DFT (r2SCAN) gives CrRu$_{6}$Ga$_{5}$ [Immm] a volume of 13.5 Å³/atom.

r²SCAN+U predicts that PbCuF$_{4}$ [I4/mcm] has a volume of 14.7 Å³/atom.

r²SCAN+U predicts that Mg$_{4}$NiMn$_{2}$FeO$_{8}$ [I4/mmm] has a volume of 9.9 Å³/atom.

r²SCAN+rVV10 gives NbAsO$_{5}$ [P4/n] a volume of 12.3 Å³/atom.

vdW-DF2 gives Rh3Zn [Pm-3m] a volume of 15.5 Å³/atom.

r²SCANh gives MgHg$_{2}$O$_{3}$ [Cmc2$_{1}$] a volume of 15.3 Å³/atom.

DFT (r2SCAN) predicts that Gd$_{3}$Ni$_{2}$Pb [Pnma] has a volume of 23.8 Å³/atom.

DFT (r2SCAN) gives Ni$_{3}$RhSi$_{4}$ [Pm] a volume of 12.4 Å³/atom.

Tersoff (force field) gives ordered Ge$_{0.75}$Si$_{0.25}$ [P3m1] (+1% biaxial strain in the (0001) plane) a volume of 22.3 Å³/atom.

SCAN gives Sc$_{5}$Ga$_{3}$ [P6$_{3}$/mcm] a volume of 20.8 Å³/atom.

r²SCAN+D3(BJ) gives ordered Hf$_{0.5}$Zr$_{0.25}$Ti$_{0.25}$Te$_{2}$ [C2/m] a volume of 29.9 Å³/atom.

DFT (r2SCAN) predicts that ZnIn$_{2}$SnN$_{4}$ [Pmn2$_{1}$] has a volume of 14.5 Å³/atom.

DFT (r2SCAN) gives ZnB2SiO6 [R-3] a volume of 8.2 Å³/atom.

DFT (r2SCAN) predicts that PrErCu2O2S2 [P4mm] has a volume of 15.7 Å³/atom.

r²SCAN+rVV10 gives ordered Hg$_{0.5}$Zn$_{0.5}$Se$_{0.5}$S$_{0.5}$ [R3m] a volume of 23.9 Å³/atom.

DFT (r2SCAN) predicts that Hf$_{2}$TaC$_{2}$N [Imm2] has a volume of 11.7 Å³/atom.